We ran r²SCAN+rVV10 on KPd2Br5 in Fdd2 and found that its total magnetization is 0.00 μB per formula unit.
When FeRaO3 in No. 160 is calculated with r²SCAN+U, the total magnetization is 0.00 μB per formula unit.
We ran optB86b-vdW on Gd2C in R-3m and found that its total magnetization is 15.20 μB per formula unit.
When MnFeCo3PtNi2 in P2/m is calculated with AM05+SOC (remark: another spin order may be lower), the total magnetization is 12.51 μB per formula unit.
We ran r²SCAN on YLiSF2 in No. 63 and found that its total magnetization is 0.00 μB per formula unit.
We ran r²SCAN+rVV10 on VHfTe in No. 129 and found that its total magnetization is 0.00 μB per formula unit.
When K3Cr(AsO4)2 in P-3m1 is calculated with r²SCAN+U, the total magnetization is 0.00 μB per formula unit.
We ran r²SCAN+rVV10 on V2AuSe4 in No. 8 (remark: the magnetic order is undecided) and found that its total magnetization is 0.00 μB per formula unit.
When IrLa2B10 in No. 55 is calculated with r²SCAN, the total magnetization is 0.00 μB per formula unit.
We ran r²SCAN+U on Fe3Na7O10 in No. 12 (remark: the magnetic order is undecided) and found that its total magnetization is 0.00 μB per formula unit.
When Cd3MgSe4 in No. 121 is calculated with r²SCAN+rVV10, the total magnetization is 0.00 μB per formula unit.
We ran HSE06 on MgIn2Ru3Co6C3 in C2/m (remark: another spin order may be lower) and found that its total magnetization is 6.59 μB per formula unit.
When InAgAu2Co in No. 156 is calculated with PBEsol (remark: another spin order may be lower), the total magnetization is 1.31 μB per formula unit.
When Ta2Fe3Co in P63/mmc is calculated with r²SCAN, the total magnetization is 8.17 μB per formula unit.
We ran r²SCAN on WV3C4 in No. 221 (remark: the magnetic order is undecided) and found that its total magnetization is 0.00 μB per formula unit.
We ran r²SCAN on Pd2RhV in No. 59 and found that its total magnetization is 0.00 μB per formula unit.
When SnBaS3 in No. 62 is calculated with r²SCAN+rVV10, the total magnetization is 0.00 μB per formula unit.
When Zr11Hg4N10 in No. 164 is calculated with r²SCAN, the total magnetization is 0.00 μB per formula unit.
We ran HSE06 on VKSe2O8 in No. 12 (remark: another spin order may be lower) and found that its total magnetization is 2.00 μB per formula unit.
When MnPdGe in Ima2 is calculated with r²SCAN, the total magnetization is 3.76 μB per formula unit.
We ran r²SCAN+rVV10 on Cs2PtTe2S in P-1 and found that its total magnetization is 0.00 μB per formula unit.
We ran r²SCAN on NbZr3O in No. 127 and found that its total magnetization is 0.00 μB per formula unit.
When CoFeB2 in No. 119 is calculated with PW91, the total magnetization is 1.50 μB per formula unit.
When Sc2Hf3Sb3 in Cmcm is calculated with r²SCAN (remark: the magnetic order is undecided), the total magnetization is 0.00 μB per formula unit.